Calculations on Ba2Ta2O7 (space group Cmcm) with MPB, on r²SCAN+rVV10 with the gap of HSE06 yield a minimum pitch between two waveguides at 450 nm of 711 nm.